First-principles data

r²SCAN predicts that Sr2PdIn2 in C2/m has a spectral extent of optical hyperbolicity of 0.00 eV and a mean ε2 over 800–2500 nm (interband only, no Drude term) of 33.
r²SCAN gives HfZr$_{2}$Al in P4/mmm, #123 a spectral extent of optical hyperbolicity of 0.00 eV and a mean ε2 over 800–2500 nm (interband only, no Drude term) of 35.
r²SCAN gives Mg$_{2}$RhZn in Pm, #6 a spectral extent of optical hyperbolicity of 0.00 eV and a mean ε2 over 800–2500 nm (interband only, no Drude term) of 39.
r²SCAN predicts that CaYAuZn in P4mm has a spectral extent of optical hyperbolicity of 0.00 eV and a mean ε2 over 800–2500 nm (interband only, no Drude term) of 39.
r²SCAN+rVV10 predicts that Ca$_{2}$SbS in R$\bar{3}$m, #166 has a spectral extent of optical hyperbolicity of 0.74 eV and a mean ε2 over 800–2500 nm (interband only, no Drude term) of 5.1.
r²SCAN predicts that BaZn$_{2}$ in C2/m, #12 has a spectral extent of optical hyperbolicity of 0.00 eV and a mean ε2 over 800–2500 nm (interband only, no Drude term) of 38.
r²SCAN predicts that Ba$_{2}$ZnSn$_{7}$ in P$\bar{4}$m2, #115 has a spectral extent of optical hyperbolicity of 0.21 eV and a mean ε2 over 800–2500 nm (interband only, no Drude term) of 33.
r²SCAN gives La$_{5}$Zr$_{3}$N$_{8}$ in R$\bar{3}$m, #166 a spectral extent of optical hyperbolicity of 0.00 eV and a mean ε2 over 800–2500 nm (interband only, no Drude term) of 3.9.
r²SCAN predicts that Mn$_{5}$Fe$_{3}$ in Cmmm, #65 has a spectral extent of optical hyperbolicity of 0.00 eV and a mean ε2 over 800–2500 nm (interband only, no Drude term) of 37.
r²SCAN predicts that Zn$_{5}$Ga$_{2}$Al$_{4}$ in C2/m, #12 has a spectral extent of optical hyperbolicity of 0.00 eV and a mean ε2 over 800–2500 nm (interband only, no Drude term) of 101.
r²SCAN gives Ti2PtN in R-3m a spectral extent of optical hyperbolicity of 0.00 eV and a mean ε2 over 800–2500 nm (interband only, no Drude term) of 46.
r²SCAN gives Sc$_{6}$PdIn$_{2}$ in P$\bar{6}$2m, #189 a spectral extent of optical hyperbolicity of 0.00 eV and a mean ε2 over 800–2500 nm (interband only, no Drude term) of 27.